r2SCAN+rVV10 with HSE06 band edges predicts that a LiNbO2(0001)/Sr3BiN(110) heterostructure has a CBO (film − the substrate) of 0.66 eV.
r2SCAN+rVV10 with HSE06 band edges predicts that a CuInTe2(110)/cubic CdSe(110) heterostructure (remark: this method missed its lab check) has a CBO (film − the substrate) of 0.47 eV.